First-principles data

[r2SCAN+rVV10] Ca₅In₂Sb₆ (Pbam, no. 55): second-order elastic constant C11 = 75.1 GPa, second-order elastic constant C12 = 20.5 GPa, second-order elastic constant C13 = 19.3 GPa, second-order elastic constant C22 = 72.5 GPa, second-order elastic constant C23 = 28.4 GPa, second-order elastic constant C33 = 88.8 GPa
[r²SCAN] Sc2Pt2InGa3 (Cm): second-order elastic constant C46 = 0.4 GPa
[r²SCAN] Ca₂GaRuO₆ (P2₁/c, no. 14): second-order elastic constant C11 = 283 GPa, second-order elastic constant C12 = 133 GPa, second-order elastic constant C13 = 127 GPa, second-order elastic constant C22 = 290 GPa, second-order elastic constant C23 = 125 GPa, second-order elastic constant C33 = 302 GPa
[r2SCAN+rVV10 and r2SCAN] CuScTe₂ (R3m, no. 160): second-order elastic constant C11 = 93.7 GPa, second-order elastic constant C12 = 39.1 GPa, second-order elastic constant C13 = 43.4 GPa, second-order elastic constant C33 = 135 GPa, second-order elastic constant C44 = 20.3 GPa, second-order elastic constant C14 = -4.8 GPa